Simulation summary

According to DFT-r2SCAN, rhombohedral Ca1 N1 in R-3m has a conventional cell volume (hexagonal axes, Z = 3) of 93.48 Å³.